Calculated properties

[derived from displacements and Berry phases for the dielectric response (r2SCAN)] Zn3MnS4 [P3m1]: mean polar phonon frequency = 274 cm^-1